Calculated properties

Sr₂ZnGa (P4/mmm) / DFT-r2SCAN / real dielectric function ε1(633 nm): -7.0 / imaginary dielectric function ε2(633 nm): 13
CuMgRhF₆ (P4₂nm) / DFT-r2SCAN (remark: signs depend on the cell's orientation) / piezo coefficient d15: -18.2 pC/N / piezo coefficient d31: -2.1 pC/N / piezo coefficient d33: 5.3 pC/N
Fe₆CoSi (P4/mmm) / DFT-r2SCAN / volume-normalised absorption cross-section of a small spherical particle in water over 400–700 nm: 15 μm²/μm³ / volume-normalised absorption cross-section of a small spherical particle in water over 700–1350 nm: 4.8 μm²/μm³
LiZr₂S₄ (Fd3̄m), (100) face / r²SCAN+rVV10 / surface energy γ: 0.69 J/m2